Calculated properties

Calculations on rutile GeO2 with PW91 yield a unit-cell volume (6 atoms) of 58.51 Å³. Calculations on AgPd (P-6m2, no. 187) with MS2 yield a unit cell volume (Z = 1) of 31.22 Å³. With r2SCAN+rVV10, we obtain for PaCl4F (I4/m, no. 87) a unit cell volume (Z = 2) of 332.8 Å³. With GGA-PBE, we obtain for Al3PAsSb (Cm, no. 8) a unit cell volume (Z = 4) of 592.7 Å³. Calculations on alpha-SnSe (Pnma) with r²SCAN yield a cell volume of 226.8 Å³ and a number of atoms in the cell of 8. With r²SCAN, we obtain for Mg3Se2S (P-3m1, no. 164) a cell volume (6 atoms) of 117.1 Å³. With r²SCAN, we obtain for Ti (Im-3m) a volume of the unit cell of 34.51 Å³, a number of atoms in the cell of 2 and a volume per atom of 17.26 Å³. Calculations on Al3AgY4 (Pmm2, no. 25) with GGA-PBEsol yield a cell volume V (Z = 1) of 190.3 Å³ and a volume per atom of 23.78 Å³. Calculations on Ga3AlBa6Ge2Si2 (P1, no. 1) with MACE-MPA-0 (machine-learned potential) yield a unit cell volume of 434.8 Å³ and a number of formula units Z of 1. With GGA-PBEsol, we obtain for Cd2Ir (Fm-3m, no. 225) a unit cell volume of 249.0 Å³, a number of atoms in the cell of 12 and a volume per atom of 20.75 Å³. Calculations on Au2Ag3 (Immm) with r²SCAN yield a cell volume V (10 atoms) of 173.5 Å³. With r2SCAN+rVV10, we obtain for KHBr (C2/m, no. 12) a unit cell volume (12 atoms) of 342.6 Å³ and a volume per atom of 28.55 Å³. Calculations on Ti4Ca3SrO12 (Pm, no. 6) with r²SCAN yield a unit cell volume of 227.6 Å³, a number of atoms in the cell of 20 and a volume per atom of 11.38 Å³. Calculations on TiIrCo2 (P4/mmm) with LDA yield a cell volume of 47.32 Å³, a number of formula units Z of 1 and a volume per atom of 11.83 Å³. With r²SCAN, we obtain for Cu12Sb4S13 (I-43m) a cell volume of 1097 Å³, a number of atoms in the cell of 58 and a volume per atom of 18.91 Å³. Calculations on HfTiN2 (P4/mmm) with PET-OMAD-S (machine-learned potential) yield a cell volume of 41.78 Å³ and a number of formula units Z of 1. Calculations on wurtzite ZnS with PET-OMat-S+D3(BJ) (machine-learned potential) yield a conventional cell volume of 77.91 Å³ and a number of atoms in the cell of 4. With GGA-PBE, we obtain for Sr2SiN2Cl2 (C2/m, no. 12) a cell volume (Z = 2) of 325.2 Å³. Calculations on TiAl4GeO10 (Amm2, no. 38) with BEEF-vdW yield a unit cell volume (32 atoms) of 332.2 Å³. With SevenNet-0 (machine-learned potential), we obtain for Pt4TaCa2Si3 (P-4m2, no. 115) a unit cell volume of 181.3 Å³ and a number of formula units Z of 1. Calculations on Hf7Sr2O16 (R-3, no. 148) with r2SCAN+rVV10 yield a volume of the unit cell (hexagonal axes, Z = 3) of 931.5 Å³. Calculations on AgMg2BaSi (I4mm, no. 107) with LDA yield a unit cell volume of 235.8 Å³, a number of atoms in the cell of 10 and a volume per atom of 23.58 Å³. Calculations on HgBaCs2Cl6 (Fm-3m, no. 225) with r2SCAN+rVV10 yield a volume of the conventional unit cell (Z = 4) of 1397 Å³. With PET-MAD-S 1.6 (machine-learned potential), we obtain for Sn5Ag3 (Cm, no. 8) a unit cell volume of 384.6 Å³, a number of formula units Z of 2 and a volume per atom of 24.04 Å³. With GGA-PBEsol, we obtain for CdBe2Se3 (Cc, no. 9) a conventional cell volume (24 atoms) of 481.4 Å³ and a volume per atom of 20.06 Å³. With HSE, we obtain for LuKTe2 (P6_3/mmc, no. 194) a unit-cell volume of 278.4 Å³ and a number of formula units Z of 2. With r²SCAN, we obtain for CoAlB (C2/m) a unit cell volume (Z = 48) of 1437 Å³. With r²SCAN, we obtain for ZnSr2O3 (Pnma, no. 62) a cell volume V of 350.3 Å³ and a number of atoms in the cell of 24. With r2SCAN+SOC, we obtain for PtSrSi3 (I4mm, no. 107) a cell volume (10 atoms) of 184.7 Å³. Calculations on gamma-AlO2H (Cmc2_1, no. 36) with r²SCAN yield a cell volume of 128.3 Å³ and a number of formula units Z of 4. With GGA-PBEsol, we obtain for CSi7 (R3m, no. 160) a unit-cell volume (hexagonal axes, 24 atoms) of 421.1 Å³. Calculations on antiperovskite AlLa3N with GGA-PBEsol yield a conventional cell volume (Z = 1) of 127.1 Å³.